Calculated properties

compound; symmetry; theory; frequency of the lowest Γ-point optical mode (negative values denote imaginary frequencies) [1/cm]; average linear thermal expansion coefficient at 300 K [ppm/K]; mode-averaged Grüneisen parameter at T = 300 K; isobaric heat capacity Cp at T = 300 K [J/(mol K)]; S at 298.15 K [J/(mol K)]
Ga3BN2P2; P-4m2, #115; PET-OMAD-S (machine-learned potential); 117.7; 4.536; 0.811; 150.40; 144.80